## rhombohedral SrMgAg₂ [No. 166]
r2SCAN results
V/N: 26.2 Å^3/atom

## cubic MgCu₄Bi [No. 216], As-for-Bi substitution (As_Bi), 1 in every 4 substituted
r2SCAN results
DOS near E_F (about ±0.4 eV): 0.315 states/eV per atom